{"compound": "Nb3S4", "space_group": "P-3m1", "method": "r2SCAN+rVV10", "per-atom electron population of the occupied Nb(4d) states": 4.3, "mean energy of the filled niobium 4d states measured from the Fermi level [eV]": -3.45, "per-atom electron population of the occupied S(3p) states": 4.3, "mean energy of the filled sulfur 3p states measured from the Fermi level [eV]": -4.77}
{"compound": "monoclinic C14H11O4Rb", "space_group": "C2/c, monoclinic", "method": "r2SCAN+rVV10", "per-atom electron population of the occupied Rb(4p) states": 6.0, "normalized first moment of the occupied Rb 4p projected density of states about the VBM [eV]": -8.52, "per-atom electron population of the occupied H(1s) states": 0.7, "normalized first moment of the occupied H 1s projected density of states about the VBM [eV]": -5.33, "per-atom electron population of the occupied C(2p) states": 2.7, "normalized first moment of the occupied C 2p projected density of states about the VBM [eV]": -4.19}
{"compound": "monoclinic C4H8Cl2NpO3", "space_group": "C2/c, monoclinic", "method": "r2SCAN+rVV10", "per-atom electron population of the occupied C(2p) states": 2.9, "normalized first moment of the occupied C 2p projected density of states about the VBM [eV]": -4.17, "per-atom electron population of the occupied O(2p) states": 4.2, "normalized first moment of the occupied O 2p projected density of states about the VBM [eV]": -3.47, "per-atom electron population of the occupied Cl(3p) states": 5.3, "normalized first moment of the occupied Cl 3p projected density of states about the VBM [eV]": -1.76}
{"compound": "Ag2PdSn", "space_group": "F-43m", "method": "r²SCAN", "per-atom electron population of the occupied Ag(4d) states": 9.8, "mean energy of the filled silver 4d states measured from the Fermi level [eV]": -5.14, "per-atom electron population of the occupied Pd(4d) states": 9.5, "mean energy of the filled palladium 4d states measured from the Fermi level [eV]": -2.90, "per-atom electron population of the occupied Sn(5s) states": 1.5, "mean energy of the filled tin 5s states measured from the Fermi level [eV]": -7.93}
{"compound": "TiV6Fe2", "space_group": "C2/m", "method": "r²SCAN", "per-atom electron population of the occupied Ti(3d) states": 3.0, "mean energy of the filled titanium 3d states measured from the Fermi level [eV]": -1.84, "per-atom electron population of the occupied V(3d) states": 4.0, "mean energy of the filled vanadium 3d states measured from the Fermi level [eV]": -1.62, "per-atom electron population of the occupied Fe(3d) states": 6.9, "mean energy of the filled iron 3d states measured from the Fermi level [eV]": -2.22}
{"compound": "triclinic Mo6Nb2Ti", "space_group": "P-1, triclinic", "method": "r²SCAN", "per-atom electron population of the occupied Ti(3d) states": 2.8, "mean energy of the filled titanium 3d states measured from the Fermi level [eV]": -1.59, "per-atom electron population of the occupied Nb(4d) states": 4.2, "mean energy of the filled niobium 4d states measured from the Fermi level [eV]": -2.21, "per-atom electron population of the occupied Mo(4d) states": 5.2, "mean energy of the filled molybdenum 4d states measured from the Fermi level [eV]": -2.37}
{"compound": "rhombohedral NbCs3OS3", "space_group": "R3m, rhombohedral", "method": "r2SCAN+rVV10", "per-atom electron population of the occupied S(3p) states": 4.9, "normalized first moment of the occupied S 3p projected density of states about the VBM [eV]": -1.02}
{"compound": "orthorhombic BiSn3Au4", "space_group": "Cmmm, orthorhombic", "method": "r²SCAN", "per-atom electron population of the occupied Bi(6s) states": 1.9, "mean energy of the filled bismuth 6s states measured from the Fermi level [eV]": -11.02, "per-atom electron population of the occupied Bi(6p) states": 3.2, "mean energy of the filled bismuth 6p states measured from the Fermi level [eV]": -3.24}
{"compound": "Ni15AlGe4", "space_group": "P4/mmm", "method": "r²SCAN", "per-atom electron population of the occupied Ni(3d) states": 8.9, "mean energy of the filled nickel 3d states measured from the Fermi level [eV]": -2.03, "per-atom electron population of the occupied Al(3p) states": 2.4, "mean energy of the filled aluminum 3p states measured from the Fermi level [eV]": -4.36, "per-atom electron population of the occupied Ge(4s) states": 1.5, "mean energy of the filled germanium 4s states measured from the Fermi level [eV]": -9.79}
{"compound": "tetragonal GaPt4Sc2Si3", "space_group": "P-4m2, tetragonal", "method": "r²SCAN", "per-atom electron population of the occupied Sc(3d) states": 1.8, "mean energy of the filled scandium 3d states measured from the Fermi level [eV]": -2.26, "per-atom electron population of the occupied Pt(5d) states": 9.0, "mean energy of the filled platinum 5d states measured from the Fermi level [eV]": -4.64, "per-atom electron population of the occupied Ga(4s) states": 1.1, "mean energy of the filled gallium 4s states measured from the Fermi level [eV]": -7.55}
{"compound": "rhombohedral InLa9Ge3S21", "space_group": "R3, rhombohedral", "method": "r²SCAN", "per-atom electron population of the occupied La(5d) states": 1.7, "per-atom electron population of the occupied La(4f) states": 0.2, "normalized first moment of the occupied La 4f projected density of states about the VBM [eV]": -1.27, "per-atom electron population of the occupied In(5s) states": 0.9, "normalized first moment of the occupied In 5s projected density of states about the VBM [eV]": -6.18, "per-atom electron population of the occupied In(5p) states": 1.6}
{"compound": "orthorhombic Rh3NiCo2", "space_group": "Cmmm, orthorhombic", "method": "r²SCAN", "per-atom electron population of the occupied Co(3d) states": 7.6, "mean energy of the filled cobalt 3d states measured from the Fermi level [eV]": -2.98, "per-atom electron population of the occupied Ni(3d) states": 8.7, "mean energy of the filled nickel 3d states measured from the Fermi level [eV]": -2.11, "per-atom electron population of the occupied Rh(4d) states": 8.3, "mean energy of the filled rhodium 4d states measured from the Fermi level [eV]": -2.95}
{"compound": "monoclinic Au5Ag2La4", "space_group": "P2/m, monoclinic", "method": "r²SCAN", "per-atom electron population of the occupied La(5d) states": 2.2, "mean energy of the filled lanthanum 5d states measured from the Fermi level [eV]": -2.58, "per-atom electron population of the occupied La(4f) states": 0.2, "mean energy of the filled lanthanum 4f states measured from the Fermi level [eV]": -2.43, "per-atom electron population of the occupied Ag(4d) states": 9.8, "mean energy of the filled silver 4d states measured from the Fermi level [eV]": -5.14}
{"compound": "tetragonal PdCa3Ba", "space_group": "I4mm, tetragonal", "method": "r2SCAN+rVV10", "per-atom electron population of the occupied Ba(5p) states": 6.0, "mean energy of the filled barium 5p states measured from the Fermi level [eV]": -14.32, "per-atom electron population of the occupied Pd(4d) states": 9.7, "mean energy of the filled palladium 4d states measured from the Fermi level [eV]": -3.18}
{"compound": "Ho3Mn3Ga2Si", "space_group": "P-62m", "method": "r²SCAN", "per-atom electron population of the occupied Ho(5d) states": 2.2, "mean energy of the filled holmium 5d states measured from the Fermi level [eV]": -2.08, "per-atom electron population of the occupied Mn(3d) states": 5.5, "mean energy of the filled manganese 3d states measured from the Fermi level [eV]": -3.20, "per-atom electron population of the occupied Ga(4s) states": 1.2, "mean energy of the filled gallium 4s states measured from the Fermi level [eV]": -6.41}
{"compound": "tetragonal Ga3Ir4MgY2", "space_group": "P-4m2, tetragonal", "method": "r²SCAN", "per-atom electron population of the occupied Y(4d) states": 1.8, "mean energy of the filled yttrium 4d states measured from the Fermi level [eV]": -2.84, "per-atom electron population of the occupied Ir(5d) states": 8.2, "mean energy of the filled iridium 5d states measured from the Fermi level [eV]": -2.53, "per-atom electron population of the occupied Ga(4s) states": 1.2, "mean energy of the filled gallium 4s states measured from the Fermi level [eV]": -7.30}